formula  symmetry  theory  remark  ΔH_mix relative to CaTiO3 (R-3) and BaTiO3 (R-3) [meV per atom]
BaCaTi2O6  R3  HSE06  doubtful: it includes the strain energy of another functional's geometry  9.407